When tetragonal Cs2AgCl7 (space group No. 139) is calculated with MACE-MPA-0 (machine-learned potential), the unit-cell volume (Z = 2) is 682.2 Å³ and the volume per atom is 34.11 Å³.
When Ni7Ge (space group Fm-3m) is calculated with MS-B86bl, the unit-cell volume is 345.9 Å³, the number of formula units Z is 4 and the volume per atom is 10.81 Å³.
We ran LDA on tetragonal Mg2AgInSe4 (space group No. 121) and found that its unit-cell volume is 414.4 Å³ and its number of atoms in the cell is 16.
When post-perovskite CaPtO3 is calculated with r²SCAN, the unit-cell volume is 228.4 Å³ and the number of atoms in the cell is 20.
We ran r²SCAN on TcCo2Pd2 (space group P63/mmc) and found that its unit-cell volume is 133.2 Å³, its number of atoms in the cell is 10 and its volume per atom is 13.32 Å³.
When monoclinic Mg2S2Cl3 (space group No. 5) is calculated with r²SCAN, the unit-cell volume (Z = 4) is 719.0 Å³.
When cubic zinc telluride (space group No. 216) is calculated with GGA-PBE, the unit-cell volume (Z = 4) is 236.0 Å³ and the volume per atom is 29.50 Å³.
We ran GGA-PBEsol on tetragonal PrSF (space group No. 129) and found that its unit-cell volume (Z = 2) is 103.9 Å³.
When InSb2Se (space group P-1) is calculated with r²SCAN, the unit-cell volume (8 atoms) is 277.9 Å³.
When hexagonal LiY3 (space group No. 194) is calculated with GGA-PBEsol, the unit-cell volume (Z = 2) is 228.9 Å³.
We ran GGA-PBEsol on InAlPSb (space group R3m) and found that its unit-cell volume (hexagonal axes, 12 atoms) is 323.6 Å³.
We ran vdW-DF on rhombohedral AgLuS2 (space group No. 166) and found that its unit-cell volume (hexagonal axes, 12 atoms) is 266.8 Å³.
We ran GAM on AgPS2 (space group P4mm) and found that its unit-cell volume (Z = 1) is 81.59 Å³ and its volume per atom is 20.40 Å³.
We ran SOGGA on Mg2ZrTiIr2Zn2 (space group P-4m2) and found that its unit-cell volume is 125.0 Å³, its number of formula units Z is 1 and its volume per atom is 15.62 Å³.
When tetragonal Pb2SSe (space group No. 141) is calculated with r2SCAN-L, the unit-cell volume is 451.8 Å³ and the number of formula units Z is 4.
We ran r²SCAN on tetragonal TaNi6Sn (space group No. 123) and found that its unit-cell volume (Z = 1) is 98.25 Å³ and its volume per atom is 12.28 Å³.
We ran r2SCAN+rVV10 on monoclinic InNbF8 (space group No. 15) and found that its unit-cell volume (40 atoms) is 560.4 Å³.
We ran r2SCAN+U on monoclinic K2Co3V2O8(OH)2 (space group No. 12) and found that its unit-cell volume (Z = 2) is 457.9 Å³.
When monoclinic SnGeSiO6 (space group No. 3) is calculated with GGA-PBEsol, the unit-cell volume is 155.3 Å³, the number of atoms in the cell is 9 and the volume per atom is 17.25 Å³.
We ran MACE-MPA-0 (machine-learned potential) on GaAl2Sb3 (space group Imm2) and found that its unit-cell volume (Z = 2) is 358.6 Å³ and its volume per atom is 29.88 Å³.
When trigonal Si4O7Te (space group No. 164) is calculated with r²SCAN, the unit-cell volume (Z = 6) is 2097 Å³.
We ran GGA-PBEsol on HoFe3B2 (space group P6/mmm) and found that its unit-cell volume is 63.87 Å³ and its number of atoms in the cell is 6.
When orthorhombic niobium pentoxide (space group No. 62) is calculated with r²SCAN, the unit-cell volume (Z = 4) is 500.4 Å³.
We ran r²SCAN on monoclinic Na2Sc2NpS6 (space group No. 12) and found that its unit-cell volume is 506.2 Å³ and its number of atoms in the cell is 22.